Simulation summary

Compound & Symmetry & Functional & Re εr at 633 nm wavelength & Imaginary dielectric function ε2(633 nm) \\
\hline
IrPt2Zn3 & Cmmm & DFT-r2SCAN & -4.8 & 20 \\